DFT results

r²SCAN + SOC gives n-type conduction in ordered Mg₀.₅Cd₀.₂₅Zn₀.₂₅Se in I4̄2m, #121 a thermoelectric power (TEP) at 300 K with doping of 1e+18 per cubic centimetre of -270 μV/K, a thermoelectric power (TEP) at 300 K with doping of 1e+19 per cubic centimetre of -105 μV/K and a thermoelectric power (TEP) at 300 K with doping of 1e+20 per cubic centimetre of -28 μV/K.

HSE06 + SOC predicts that n-type conduction in magnesium tellurite in Pnma, #62 has a thermoelectric power (TEP) at 300 K with doping of 1e+18 per cubic centimetre of -662 μV/K, a thermoelectric power (TEP) at 300 K with doping of 1e+19 per cubic centimetre of -464 μV/K, a thermoelectric power (TEP) at 300 K with doping of 1e+20 per cubic centimetre of -270 μV/K and a thermoelectric power (TEP) at 300 K with doping of 1e+21 per cubic centimetre of -96 μV/K.